Calculated properties

cubic CrMn2Pt [Fm-3m, No. 225]; PBEsol+DMFT; largest paramagnetic-state d-shell local moment at long times: 4.251 μB; largest instantaneous d-electron local moment: 4.355 μB
trigonal Ni4B9N9Br8(0001) slab [P3m1, No. 156]; r2SCAN+rVV10; surface formation energy: 0.14 J/m^2